Computed values

Within DFT (r2SCAN), substitutional Sn on the Al site (Sn_{Al}) in amorphous AlN (atomic ratio Al:N = 50:50) (mean over sites, Fermi level at the valence band's top, against grey Sn and fcc Al) (remark: the same calculation in HSE06 failed its lab check in oxides; a learned potential made the glass) is found to have a defect formation energy (q = +1) of 3.17 eV, a defect formation energy (q = 0) of 4.81 eV and a defect formation energy (q = -1) of 6.21 eV.